Computed values

At the HSE06 + spin-orbit coupling level, holes in Bi2 F4 O1 (space group C2/c) shows a highest power factor over relaxation time (300 K) of 11 ×10¹⁰ W/(m K² s), a highest power factor over relaxation time (600 K) of 16 ×10¹⁰ W/(m K² s) and a highest power factor over relaxation time (900 K) of 18 ×10¹⁰ W/(m K² s).
According to HSE06 + spin-orbit coupling, holes in Th3Sb4 (thorium antimonide) (space group I-43d) has a highest power factor over relaxation time (300 K) of 13 ×10¹⁰ W/(m K² s), a highest power factor over relaxation time (600 K) of 32 ×10¹⁰ W/(m K² s) and a highest power factor over relaxation time (900 K) of 43 ×10¹⁰ W/(m K² s).
At the r2SCAN + spin-orbit coupling level, electrons in Bi2Te3 (space group R3m) (remark: The undoped crystal's own electrons and holes change the coefficient by 10 μV/K or more up to 10¹⁸ per cm³ at 300 K, up to 10¹⁹ at 600 K and up to 10²⁰ at 900 K, and the second set's often at heavier doping and lower temperature too. Those values hang on the gap, and on giving electrons and holes the same relaxation time. r2SCAN usually makes a gap too narrow. HSE06 gives these bands a gap of 0.25 eV) shows a highest power factor over relaxation time (with a coefficient of at least 100 microvolt per K, 600 K) of 11 ×10¹⁰ W/(m K² s).
According to HSE06, electrons in half-Heusler ErNiSb (space group F-43m) has a highest power factor over relaxation time (300 K) of 21 ×10¹⁰ W/(m K² s), a highest power factor over relaxation time (600 K) of 53 ×10¹⁰ W/(m K² s) and a highest power factor over relaxation time (900 K) of 89 ×10¹⁰ W/(m K² s).
According to HSE06 + spin-orbit coupling, electrons in ScNbNi2Sn2 intermetallic (space group R3m) has a highest power factor over relaxation time (300 K) of 18 ×10¹⁰ W/(m K² s), a highest power factor over relaxation time (600 K) of 43 ×10¹⁰ W/(m K² s) and a highest power factor over relaxation time (900 K) of 67 ×10¹⁰ W/(m K² s).
At the r2SCAN + spin-orbit coupling level, holes in ZnAl2Se4 (zinc aluminum selenide) (space group I-4) shows a highest power factor over relaxation time (300 K) of 18 ×10¹⁰ W/(m K² s), a highest power factor over relaxation time (600 K) of 42 ×10¹⁰ W/(m K² s) and a highest power factor over relaxation time (900 K) of 54 ×10¹⁰ W/(m K² s).
At the r2SCAN + spin-orbit coupling level, holes in MgS (magnesium sulfide) (space group F-43m) shows a highest power factor over relaxation time (300 K) of 30 ×10¹⁰ W/(m K² s), a highest power factor over relaxation time (600 K) of 74 ×10¹⁰ W/(m K² s) and a highest power factor over relaxation time (900 K) of 110 ×10¹⁰ W/(m K² s).
At the HSE06 + spin-orbit coupling level, electrons in MoN2 (molybdenum nitride) (space group P-6m2) shows a highest power factor over relaxation time (with a coefficient of at least 100 microvolt per K, 300 K) of 7.8 ×10¹⁰ W/(m K² s) and a highest power factor over relaxation time (with a coefficient of at least 100 microvolt per K, 600 K) of 33 ×10¹⁰ W/(m K² s).
At the HSE06 + spin-orbit coupling level, holes in Al1 Ge1 P1 (space group P3m1) shows a highest power factor over relaxation time (with a coefficient of at least 100 microvolt per K, 300 K) of 4.1 ×10¹⁰ W/(m K² s) and a highest power factor over relaxation time (with a coefficient of at least 100 microvolt per K, 600 K) of 14 ×10¹⁰ W/(m K² s).
At the r2SCAN + spin-orbit coupling level, holes in SrAl2Si2 (strontium aluminum silicide) (space group P-3m1) (remark: The undoped crystal's own electrons and holes change the coefficient by 10 μV/K or more up to 10²⁰ per cm³ at 300 K, up to 10²⁰ at 600 K and up to 10²¹ at 900 K, and the second set's often at heavier doping and lower temperature too. Those values, of which some even have their sign reversed, hang on the overlap, and on giving electrons and holes the same relaxation time. r2SCAN can close a real gap. HSE06 gives these bands no gap) shows a highest power factor over relaxation time (300 K) of 6.3 ×10¹⁰ W/(m K² s), a highest power factor over relaxation time (600 K) of 18 ×10¹⁰ W/(m K² s) and a highest power factor over relaxation time (900 K) of 25 ×10¹⁰ W/(m K² s).
At the r2SCAN + spin-orbit coupling level, holes in Y2CuInS4 (yttrium copper indium sulfide) (space group Cmcm) (remark: The undoped crystal's own electrons and holes change the coefficient by 10 μV/K or more up to 10¹⁸ per cm³ at 900 K, and the second set's often at heavier doping and lower temperature too. Those values hang on the gap, and on giving electrons and holes the same relaxation time. r2SCAN usually makes a gap too narrow. HSE06 gives these bands a gap of 1.35 eV) shows a highest power factor over relaxation time (with a coefficient of at least 100 microvolt per K, 300 K) of 3.6 ×10¹⁰ W/(m K² s) and a highest power factor over relaxation time (with a coefficient of at least 100 microvolt per K, 600 K) of 11 ×10¹⁰ W/(m K² s).
At the r2SCAN + spin-orbit coupling level, holes in WGe2 (tungsten germanide) (space group Pnma) (remark: The undoped crystal's own electrons and holes change the coefficient by 10 μV/K or more up to 10²¹ per cm³ at 300 K, up to 10²¹ at 600 K and up to 10²¹ at 900 K, and the second set's often at heavier doping and lower temperature too. Those values hang on the overlap, and on giving electrons and holes the same relaxation time. HSE06 gives these bands no gap) shows a highest power factor over relaxation time (300 K) of 1.2 ×10¹⁰ W/(m K² s), a highest power factor over relaxation time (600 K) of 3.6 ×10¹⁰ W/(m K² s) and a highest power factor over relaxation time (900 K) of 4.9 ×10¹⁰ W/(m K² s).
According to r2SCAN + spin-orbit coupling, electrons in Al2WO6 (aluminum tungsten oxide) (space group P-31m) has a highest power factor over relaxation time (300 K) of 20 ×10¹⁰ W/(m K² s), a highest power factor over relaxation time (600 K) of 37 ×10¹⁰ W/(m K² s) and a highest power factor over relaxation time (900 K) of 44 ×10¹⁰ W/(m K² s).
According to r2SCAN + spin-orbit coupling, electrons in In1 N1 O1 Zn1 (space group Pmc2_1) (remark: The undoped crystal's own electrons and holes change the coefficient by 10 μV/K or more up to 10¹⁸ per cm³ at 600 K and up to 10¹⁹ at 900 K, and the second set's often at heavier doping and lower temperature too. Those values hang on the gap, and on giving electrons and holes the same relaxation time. r2SCAN usually makes a gap too narrow. HSE06 gives these bands a gap of 1.10 eV) has a highest power factor over relaxation time (with a coefficient of at least 100 microvolt per K, 600 K) of 2.5 ×10¹⁰ W/(m K² s) and a highest power factor over relaxation time (with a coefficient of at least 100 microvolt per K, 900 K) of 4.7 ×10¹⁰ W/(m K² s).
At the HSE06 + spin-orbit coupling level, electrons in Li2PtO3 (space group C2/m) shows a highest power factor over relaxation time (300 K) of 8.8 ×10¹⁰ W/(m K² s), a highest power factor over relaxation time (600 K) of 24 ×10¹⁰ W/(m K² s) and a highest power factor over relaxation time (900 K) of 36 ×10¹⁰ W/(m K² s).
According to HSE06 + spin-orbit coupling, holes in Na4SnO3 (space group Cc) has a highest power factor over relaxation time (300 K) of 7.8 ×10¹⁰ W/(m K² s), a highest power factor over relaxation time (600 K) of 16 ×10¹⁰ W/(m K² s) and a highest power factor over relaxation time (900 K) of 18 ×10¹⁰ W/(m K² s).
According to r2SCAN + spin-orbit coupling, holes in As2 Ba3 O8 (space group R-3m) has a highest power factor over relaxation time (300 K) of 12 ×10¹⁰ W/(m K² s), a highest power factor over relaxation time (600 K) of 16 ×10¹⁰ W/(m K² s) and a highest power factor over relaxation time (900 K) of 15 ×10¹⁰ W/(m K² s).
According to HSE06 + spin-orbit coupling, electrons in BaPt intermetallic (space group P6_3/mmc) has a highest power factor over relaxation time (300 K) of 8.5 ×10¹⁰ W/(m K² s), a highest power factor over relaxation time (600 K) of 29 ×10¹⁰ W/(m K² s) and a highest power factor over relaxation time (900 K) of 40 ×10¹⁰ W/(m K² s).
At the r2SCAN + spin-orbit coupling level, electrons in Tl3VO4 (thallium vanadium oxide) (space group Imm2) shows a highest power factor over relaxation time (300 K) of 29 ×10¹⁰ W/(m K² s), a highest power factor over relaxation time (600 K) of 42 ×10¹⁰ W/(m K² s) and a highest power factor over relaxation time (900 K) of 44 ×10¹⁰ W/(m K² s).
According to HSE06 + spin-orbit coupling, holes in O8 Si1 Sn6 (space group P6_3mc) has a highest power factor over relaxation time (300 K) of 15 ×10¹⁰ W/(m K² s), a highest power factor over relaxation time (600 K) of 15 ×10¹⁰ W/(m K² s) and a highest power factor over relaxation time (900 K) of 15 ×10¹⁰ W/(m K² s).
At the r2SCAN + spin-orbit coupling level, electrons in Ba2Al2O5 (space group Imma) shows a highest power factor over relaxation time (300 K) of 2.8 ×10¹⁰ W/(m K² s), a highest power factor over relaxation time (600 K) of 7.5 ×10¹⁰ W/(m K² s) and a highest power factor over relaxation time (900 K) of 13 ×10¹⁰ W/(m K² s).
At the HSE06 + spin-orbit coupling level, electrons in AuAlTe (gold aluminum telluride) (space group C2/m) shows a highest power factor over relaxation time (300 K) of 5.8 ×10¹⁰ W/(m K² s), a highest power factor over relaxation time (600 K) of 21 ×10¹⁰ W/(m K² s) and a highest power factor over relaxation time (900 K) of 40 ×10¹⁰ W/(m K² s).
According to HSE06 + spin-orbit coupling, electrons in Ca5SnTe6 (calcium tin telluride) (space group C2/m) has a highest power factor over relaxation time (300 K) of 10 ×10¹⁰ W/(m K² s), a highest power factor over relaxation time (600 K) of 27 ×10¹⁰ W/(m K² s) and a highest power factor over relaxation time (900 K) of 45 ×10¹⁰ W/(m K² s).
According to HSE06 + spin-orbit coupling, electrons in CdBe4Te5 (cadmium beryllium telluride) (space group I-4m2) has a highest power factor over relaxation time (300 K) of 11 ×10¹⁰ W/(m K² s), a highest power factor over relaxation time (600 K) of 31 ×10¹⁰ W/(m K² s) and a highest power factor over relaxation time (900 K) of 52 ×10¹⁰ W/(m K² s).